Calculated properties

Calculations on Al2As3Ga4N3 in P3m1, #156 with SevenNet-l3i5 (machine-learned potential) yield a cell volume of 202.6 Å³ and a number of atoms in the cell of 12.
With DFT-PBEsol, we obtain for Ag2Se in Cmcm, #63 a cell volume of 259.7 Å³ and a number of atoms in the cell of 12.
Calculations on LiGa6Si in Imm2 with r2SCAN+rVV10 yield a cell volume of 1338 Å³ and a number of atoms in the cell of 64.
With PET-OMAD-S (machine-learned potential), we obtain for AlAs2Ga3P2 in Pmm2, #25 a cell volume of 171.5 Å³ and a number of atoms in the cell of 8.
Calculations on MgSe3Ti in R-3, #148 with DFT (LDA) yield a cell volume (hexagonal axes) of 643.2 Å³ and a number of formula units Z of 6.
With MS1, we obtain for Tl2H2I3Br in Fmm2 a cell volume (32 atoms) of 1107 Å³.
Calculations on CuGeTi2 in P4/mmm, #123 with hybrid DFT (HSE06) yield a cell volume (Z = 1) of 59.04 Å³ and a volume per atom of 14.76 Å³.
Calculations on Sc4Ir7As6 in Im-3m with DFT (r2SCAN) yield a cell volume of 546.4 Å³ and a number of formula units Z of 2.
Calculations on In2BAlN4 in I-42m with DFT-PBE yield a cell volume of 184.7 Å³ and a number of atoms in the cell of 16.
With rigid-ion Morse (force field), we obtain for SnGeO4 in Cmmm a cell volume (12 atoms) of 127.6 Å³.
Calculations on Mo3W5 in R32, #155 with AM05 yield a cell volume (hexagonal axes) of 378.3 Å³, a number of formula units Z of 3 and a volume per atom of 15.76 Å³.
Calculations on Ti2Ni3 in I4/mmm with MACE-MPA-0 (machine-learned potential) yield a cell volume of 130.6 Å³ and a number of atoms in the cell of 10.
With hybrid DFT (HSE06), we obtain for Al4CuRh3 in P4/mmm, #123 a cell volume (Z = 1) of 105.0 Å³.
Calculations on BrIPb in Aem2, #39 with rev-vdW-DF2 yield a cell volume of 403.9 Å³ and a number of atoms in the cell of 12.
With SevenNet-0 (machine-learned potential), we obtain for BiCd2O6Sc in R3, #146 a cell volume (hexagonal axes) of 405.2 Å³, a number of atoms in the cell of 30 and a volume per atom of 13.51 Å³.
Calculations on β-InSe with r2SCAN+D3(BJ) yield a cell volume of 237.4 Å³ and a number of atoms in the cell of 8.